Computed values

compound  space group  system  functional  remark  result
SmNiSi3  Cmmm, #65  -  r2SCAN  -  distance to the convex hull 0.0 meV atom⁻¹; DOS(E_F) 0.24 per eV per atom; band-structure Sommerfeld coefficient γ_band 2.80 mJ/(mol K²); theoretical density 5.82 g/cm³
Hf4Pd  I4/mmm, #139  -  r2SCAN  -  distance to the convex hull 43 meV atom⁻¹; crystal binding energy relative to isolated atoms 6.17 eV/atom; DOS(E_F) 0.90 per eV per atom; band-structure Sommerfeld coefficient γ_band 10.55 mJ/(mol K²); theoretical density 13.19 g/cm³; formation energy E_f calculated with spin–orbit coupling (SOC) -0.267 eV/atom
Ni2IrPt3  Cmmm, #65  -  r2SCAN  -  distance to the convex hull 77 meV atom⁻¹; crystal binding energy relative to isolated atoms 5.61 eV/atom; DOS(E_F) 1.12 per eV per atom; band-structure Sommerfeld coefficient γ_band 15.78 mJ/(mol K²); theoretical density 18.12 g/cm³; formation energy E_f calculated with spin–orbit coupling (SOC) -0.030 eV/atom
Ba3FeTiN4  C2/c, #15  -  PET-OMat, harmonic, at constant volume, on a structure that the potential relaxed and DFT didn't  -  harmonic heat capacity at 298 K by a learned potential 187.2 J/(mol K)
LiPd4HgP  P4/mmm, #123  -  r2SCAN  -  distance to the convex hull 19 meV atom⁻¹; crystal binding energy relative to isolated atoms 3.60 eV/atom; DOS(E_F) 0.23 per eV per atom; band-structure Sommerfeld coefficient γ_band 3.78 mJ/(mol K²); theoretical density 10.16 g/cm³; formation energy E_f calculated with spin–orbit coupling (SOC) -0.493 eV/atom
ScMn4Al8  I4/mmm, #139  -  r2SCAN  -  distance to the convex hull 17 meV atom⁻¹; crystal binding energy relative to isolated atoms 3.86 eV/atom; DOS(E_F) 0.28 per eV per atom; band-structure Sommerfeld coefficient γ_band 8.5 mJ/(mol K²); theoretical density 4.10 g/cm³
Na2LaIrO6  P21/c, #14  -  r2SCAN  -  distance to the convex hull 85 meV atom⁻¹; crystal binding energy relative to isolated atoms 4.79 eV/atom; DOS(E_F) 0.34 per eV per atom; band-structure Sommerfeld coefficient γ_band 8.1 mJ/(mol K²); theoretical density 5.84 g/cm³; formation energy E_f calculated with spin–orbit coupling (SOC) -1.776 eV/atom
Hf2VTe6  C2/m, #12  -  PBEsol+DMFT  -  Sommerfeld parameter γ 62.802 mJ/(mol K²)
Sc4SbSe2S  P2/m, #10  -  r2SCAN  -  distance to the convex hull 82 meV atom⁻¹; crystal binding energy relative to isolated atoms 5.01 eV/atom; DOS(E_F) 0.50 per eV per atom; band-structure Sommerfeld coefficient γ_band 9.44 mJ/(mol K²); theoretical density 4.86 g/cm³; formation energy E_f calculated with spin–orbit coupling (SOC) -1.673 eV/atom
Sc3IrIn3Ge2  P-62m, #189  -  r2SCAN  -  distance to the convex hull 42 meV atom⁻¹; crystal binding energy relative to isolated atoms 4.47 eV/atom; DOS(E_F) 0.28 per eV per atom; band-structure Sommerfeld coefficient γ_band 5.85 mJ/(mol K²); theoretical density 7.55 g/cm³; formation energy E_f calculated with spin–orbit coupling (SOC) -0.678 eV/atom
ordered HgSe0.8S0.2  R3m, #160  -  r²SCAN+rVV10  -  distance to the convex hull 32 meV atom⁻¹; crystal binding energy relative to isolated atoms 1.98 eV/atom; DOS(E_F) 0.008 per eV per atom; band-structure Sommerfeld coefficient γ_band 0.038 mJ/(mol K²); theoretical density 7.93 g/cm³; formation energy E_f calculated with spin–orbit coupling (SOC) -0.232 eV/atom
D022 VNi3  -  -  PBEsol+DMFT  -  Sommerfeld parameter γ 7.620 mJ/(mol K²)
CuGaAl  P4/nmm, #129  -  r2SCAN  -  distance to the convex hull 12 meV atom⁻¹; crystal binding energy relative to isolated atoms 3.60 eV/atom; DOS(E_F) 0.28 per eV per atom; band-structure Sommerfeld coefficient γ_band 1.98 mJ/(mol K²); theoretical density 5.65 g/cm³
La2CoSi  R3m  -  r²SCAN+rVV10  -  distance to the convex hull 75 meV atom⁻¹; crystal binding energy relative to isolated atoms 4.98 eV/atom; DOS(E_F) 0.75 per eV per atom; band-structure Sommerfeld coefficient γ_band 7.08 mJ/(mol K²); theoretical density 5.62 g/cm³
CaScAl2  P4/mmm, #123  -  r2SCAN  -  distance to the convex hull 69 meV atom⁻¹; crystal binding energy relative to isolated atoms 3.66 eV/atom; DOS(E_F) 0.48 per eV per atom; band-structure Sommerfeld coefficient γ_band 4.52 mJ/(mol K²); theoretical density 2.61 g/cm³
CaFeSn3  I4mm, #107  (100) surface plane, t_film = 9.4 Å  PBEsol+DMFT  -  Sommerfeld parameter γ 40.805 mJ/(mol K²)
Nb2WTe6  C2/m  -  r²SCAN+rVV10  -  distance to the convex hull 44 meV atom⁻¹; crystal binding energy relative to isolated atoms 4.47 eV/atom; DOS(E_F) 0.30 per eV per atom; band-structure Sommerfeld coefficient γ_band 6.39 mJ/(mol K²); theoretical density 7.80 g/cm³; formation energy E_f calculated with spin–orbit coupling (SOC) -0.350 eV/atom
Ba2PI  R-3m, #166  element: Ba  r²SCAN+rVV10, harmonic, at constant volume  -  lattice specific heat at 298 K in the harmonic approximation (r2SCAN) 97.2 J/(mol K)
RuRhAlSi  F-43m, #216  -  r2SCAN  -  distance to the convex hull 70 meV atom⁻¹; crystal binding energy relative to isolated atoms 5.84 eV/atom; DOS(E_F) 0.30 per eV per atom; band-structure Sommerfeld coefficient γ_band 2.80 mJ/(mol K²); theoretical density 8.46 g/cm³
Co84Y16 glass  -  -  r2SCAN  a learned potential made the glass  vibrational entropy S_vib at 300 K 3.91 k_B per atom; zero-point vibrational energy (ZPVE) 32.7 meV atom⁻¹
holmium gallium garnet (Ho3Ga5O12)  -  -  r2SCAN  -  vibrational contribution to the entropy at 50 K 22 J/(mol K); vibrational contribution to the entropy at 100 K 88 J/(mol K); vibrational contribution to the entropy at 200 K 242 J/(mol K); vibrational contribution to the entropy at 298 K 380 J/(mol K); vibrational contribution to the entropy at 600 K 678 J/(mol K); vibrational contribution to the entropy at 1000 K 920 J/(mol K)
La6RhAu2C  P21/c, #14  -  r2SCAN  -  distance to the convex hull 45 meV atom⁻¹; crystal binding energy relative to isolated atoms 4.93 eV/atom; DOS(E_F) 0.94 per eV per atom; band-structure Sommerfeld coefficient γ_band 22.1 mJ/(mol K²); theoretical density 7.77 g/cm³; formation energy E_f calculated with spin–orbit coupling (SOC) -0.593 eV/atom
TiNb4Mn5  P4/mmm, #123  -  r2SCAN  -  crystal binding energy relative to isolated atoms 4.66 eV/atom; DOS(E_F) 0.35 per eV per atom; band-structure Sommerfeld coefficient γ_band 8.3 mJ/(mol K²); theoretical density 8.25 g/cm³
SrZn12  Fm-3c, #226  -  r²SCAN, harmonic  -  ω_upper/ω_lower of the lowest phonon gap (r2SCAN, 1 if none) 1; zero-point energy (r2SCAN) 25.9 meV atom⁻¹; vibrational entropy S_vib at 298 K (r2SCAN) 481 J/(mol K)